Calculated properties

r2SCAN+rVV10 run on Ti3Se4 (space group P63/m) finished: volume of the unit cell (14 atoms) = 298.8 Å³, volume per atom = 21.34 Å³
LDA run on AgBr6Cs2Tl (space group Fm-3m) finished: unit-cell volume (Z = 4) = 1267 Å³, volume per atom = 31.67 Å³
AM05 run on O3SrTa (space group Imma) finished: conventional cell volume = 260.0 Å³, number of atoms in the cell = 20
MACE-MPA-0 (machine-learned potential) run on CsIn2P (space group I41/amd) finished: volume of the conventional unit cell (Z = 4) = 833.4 Å³
PET-OMat-S (machine-learned potential) run on Mo3Ta (space group Fm-3m) finished: unit cell volume = 260.8 Å³, number of atoms in the cell = 16
r2SCAN+rVV10 run on N2S4O2 (space group P-1) finished: conventional cell volume (Z = 2) = 289.3 Å³, volume per atom = 18.08 Å³
MACE-MPA-0+D3(BJ) (machine-learned potential) run on O3Sr (space group Aea2) (remark: doubtful: it relaxed to a cell whose proportions differ from the given one's by over 8%) finished: cell volume V (16 atoms) = 231.2 Å³, volume per atom = 14.45 Å³
PET-OMAD-S (machine-learned potential) run on C5Ta2VW2 (space group I4/mmm) finished: volume of the conventional unit cell = 206.2 Å³, number of atoms in the cell = 20
PET-OMAD-S (machine-learned potential) run on B2GeHgO6 (space group R-3) finished: volume of the unit cell (hexagonal axes) = 300.8 Å³, number of atoms in the cell = 30, volume per atom = 10.03 Å³
GGA-PBEsol run on Gd2O2Se (space group P-3m1) finished: volume of the unit cell = 87.54 Å³, number of atoms in the cell = 5
PBE+U run on Ba4NbNiO8 (space group Cmmm) finished: unit cell volume (Z = 2) = 446.9 Å³
r2SCAN+rVV10 run on antiperovskite Mn3InN (space group Pm-3m) finished: unit cell volume (5 atoms) = 67.65 Å³